At the HSEsol level, MgPd2Ag3 (P6/mmm) shows a frequency of the lowest Γ-point optical mode (negative values denote imaginary frequencies) of -64.94 cm-1.
According to vdW-DF-C09, Cs2ZnGeTe4 (I-42m) has a frequency of the lowest Γ-point optical mode (negative values denote imaginary frequencies) of 33.88 cm-1.
At the hybrid DFT (HSE06) level, CaPtZnAl2 (I4mm) shows a frequency of the lowest Γ-point optical mode (negative values denote imaginary frequencies) of 96.08 cm-1.
At the PET-OMAD-S+D3(BJ) (machine-learned potential) level, C28H20F4N6 (P21/m) (external pressure of 1.5 GPa) shows a frequency of the lowest Γ-point optical mode (negative values denote imaginary frequencies) of 12.81 cm-1.
According to rVV10, HfSnSe4 (C2/m) (keeping the HfSnS4 lattice) has a frequency of the lowest Γ-point optical mode (negative values denote imaginary frequencies) of 34.35 cm-1.
At the DFT (r2SCAN) level, Cd4S3Se (I4/mmm) (+1% uniaxial strain along [100]) shows a frequency of the lowest Γ-point optical mode (negative values denote imaginary frequencies) of 47.31 cm-1.
According to DFT (r2SCAN), IrBiTe (P213) has a frequency of the lowest Γ-point optical mode (negative values denote imaginary frequencies) of 78.29 cm-1, a mean κ_lat (T = 300 K) of 11.92 W/(m·K) and an average lattice thermal conductivity of the isotopically pure crystal at 300 K of 12.06 W/(m·K).
According to HSE06+D3(BJ), Sn3Pt2S8Se2 (P3m1) has a frequency of the lowest Γ-point optical mode (negative values denote imaginary frequencies) of 18.06 cm-1.